Simulation summary

According to r2SCAN+U, perovskite YTiO3 has a magnetic moment of 1.0 μB/formula unit. At the HSEsol level, monoclinic Sc2BrCl2 [C2/m, monoclinic] shows a magnetic moment of 0.00 μB/formula unit. According to rev-vdW-DF2, Ta6NbPdS [P4/nmm] has a total spin moment of 0.00 μB/formula unit. According to r2SCAN, trigonal Y3PaC2H4 [P-3m1, trigonal] has a net magnetic moment of 0.00 μB per formula unit. According to r2SCAN, Na13Ac3C2P2 [P4/mmm] has a net moment of 0.00 μB/formula unit. According to PBEsol+SOC, trigonal HfVPtS6 [P3m1, trigonal] (remark: another spin order may be lower) has a magnetic moment of 1.04 μB per formula unit. At the r2SCAN+rVV10 level, triclinic KVCl3 [P-1, triclinic] shows a magnetic moment per formula unit of 0.00 μB. According to PBEsol+SOC, VMnIrPt [Pmmm] (remark: doubtful; another spin order may be lower) has a total magnetic moment of 1.37 μB per formula unit. At the HSE06 level, hexagonal WMoSe3S [P-6m2, hexagonal] shows a net magnetic moment of 0.00 μB/formula unit. At the LDA+U level, BaGd2O3 [P-3m1] (remark: not the ground state) shows a total magnetic moment per formula unit of 14.14 μB. At the r2SCAN level, tetragonal MgMnGe [P4/nmm, tetragonal] shows a magnetic moment of 0.00 μB per formula unit. According to r2SCAN, tetragonal Hg2Nb2O6Se [I-42d, tetragonal] has a total spin moment of 0.00 μB/formula unit. According to r2SCAN0, triclinic SrNiZr7O16 [P1, triclinic] (remark: the magnetic order is undecided) has a total spin moment per formula unit of 2.0 μB. According to r2SCAN+rVV10, orthorhombic Pb2(IO3)F3 [Aem2, orthorhombic] has a magnetic moment per formula unit of 0.00 μB. According to r2SCAN+rVV10, orthorhombic Cs2HgSe2 [Pbam, orthorhombic] has a net moment of 0.00 μB/formula unit. According to optB86b-vdW, rhombohedral PbPtF6 [R-3, rhombohedral] has a net magnetic moment of 0.00 μB per formula unit. According to r2SCAN+U, rock-salt LiBr [Fm-3m] has a magnetic moment of 0.00 μB/formula unit. According to r2SCAN+U, triclinic La4Fe3RuO12 [P-1, triclinic] has a magnetic moment per formula unit of 4.0 μB. At the PBEsol level, monoclinic NbNi2Se3 [P2_1/m, monoclinic] shows a total magnetic moment per formula unit of 0.00 μB. At the r2SCAN+D4 level, rhombohedral GeBi4Br2 [R-3m, rhombohedral] shows a magnetic moment per formula unit of 0.00 μB. At the PBEsol level, rhombohedral Hf3Co4Al [R-3m, rhombohedral] (remark: another spin order may be lower) shows a magnetic moment per formula unit of 2.72 μB. According to r2SCAN+U, monoclinic ferrous molybdate (FeMoO4) [P2/c, monoclinic] has a total magnetic moment of 0.00 μB per formula unit. At the r2SCAN+U level, monoclinic iron sesquioxide (Fe2O3) [Cm, monoclinic] shows a magnetic moment per formula unit of 0.00 μB. According to LDA, orthorhombic Hf2VTiN4 [Cmmm, orthorhombic] (remark: another spin order may be lower) has a net magnetic moment of 0.84 μB/formula unit.